First-principles data

With LDA, we obtain for Na2LiTlI4 (Cmmm) (remark: doubtful: the cell and its end members may not have kept one structure) a Na3TlI4–Li3TlI4 mixing energy (Cmmm endmembers as reference) of -11.60 meV per atom.